Calculated properties

[r2SCAN+rVV10] amorphous Hf60W40 oxide (remark: a learned potential made the glass; the cells have voids): electronic dielectric constant = 3.82, static dielectric constant = 15.7
[r2SCAN+rVV10] a-Si0.6Al0.25B0.15O0.86N0.62 (remark: a learned potential made the glass): electronic dielectric constant = 3.08, static dielectric constant = 6.64